Computed values

Formula & Space group & Case & Method & Remark & Result \\
\hline
La6IrSe3S2 & C2/m, No. 12 & - & r2SCAN+rVV10 & - & stiffness matrix element C11 127 GPa; stiffness matrix element C12 40.2 GPa; stiffness matrix element C13 47.9 GPa; stiffness matrix element C22 127 GPa; stiffness matrix element C23 69.3 GPa; stiffness matrix element C33 113 GPa \\
LaNI & C2/m, No. 12 & - & r2SCAN+rVV10 & - & electron effective mass me* along the b direction 0.71 m_e; effective mass mn* for electrons 4° away from the a axis 2.5 m_e; me* at 4° from the ab-plane normal 9.2 m_e \\
SnGeSe4 & C2, No. 5 & -3% uniaxial strain parallel to [100] & vdW-DF2 & without LO-TO splitting & highest optical phonon frequency at Γ 247 1/cm \\
LiZrSe2 & P-3m1 & - & DFT-r2SCAN & - & lowest zone-center optical phonon frequency (negative if imaginary) 143.7 1/cm \\
CaPm31N31S & P1, No. 1 & - & HSEsol & - & ΔEf -1.61 eV/atom \\
TaCrSiC3 & P3m1, No. 156 & - & PBEsol+DMFT & - & max. long-lived d moment (PM state) 1.693 μB; maximum instantaneous local moment of a d shell 2.401 μB \\
CePtSn & Pnma & - & DFT-r2SCAN & - & tin electric field gradient (Vzz) 9.39 ×10²¹ V/m²; Sn-site field-gradient asymmetry parameter 0.15 \\
LaScAl6 & P-6m2, No. 187 & - & DFT-r2SCAN & - & resistivity–mean free path product along the worst axis 28.0 ×10⁻¹⁶ Ω m² \\
BaMoSe3 & Pm-3m & - & DFT-HSE06 & - & calculated band gap 0.00 eV \\
AgBiF4 & P4/mmm, No. 123 & self-trapped hole polaron & DFT-r2SCAN & - & trapping energy 1.46 eV; Et − Ev 3.02 eV; lattice distortion energy 1.56 eV; hopping energy barrier E_hop 0.41 eV \\
WRh6Pt & C2/m, No. 12 & - & DFT-r2SCAN & - & resistivity–mean free path product along the worst axis 8.18 ×10⁻¹⁶ Ω m² \\
V2GaC & P6_3/mmc, No. 194 & +3.6% uniaxial strain parallel to [11-20] & HISS & - & lowest zone-center optical phonon frequency (negative if imaginary) 105.1 1/cm \\
PdGeTe & Pca2_1, No. 29 & - & DFT-r2SCAN & - & ⟨q_Bader⟩(Pd) -0.35 e; ⟨q_Bader⟩(Ge) 0.44 e; ⟨q_Bader⟩(Te) -0.09 e \\
Pd3Fe7 & C2/m, No. 12 & - & DFT-PBEsol & - & mean bond length between the Fe site and its 12 nearest neighbours 2.607 Å \\
Ca[B(OH)4]2·2H2O & P2/c & holes & HSE06 with spin–orbit coupling & - & absolute Seebeck coefficient S(T = 600 K) at doping level N = 1e+18 cm⁻³ 783 μV/K; absolute Seebeck coefficient S(T = 600 K) at doping level N = 1e+19 cm⁻³ 585 μV/K; absolute Seebeck coefficient S(T = 600 K) at doping level N = 1e+20 cm⁻³ 388 μV/K; absolute Seebeck coefficient S(T = 600 K) at doping level N = 1e+21 cm⁻³ 197 μV/K \\
YSc2Fe & P4/mmm, No. 123 & - & DFT-r2SCAN & - & plasma frequency 3.71 eV; vF,rms 3.13 ×10⁵ m/s; λ × ρ0 12.2 ×10⁻¹⁶ Ω m²; smallest principal plasma frequency 2.99 eV; ωp,max 4.02 eV; best-axis ρλ 10.1 ×10⁻¹⁶ Ω m² \\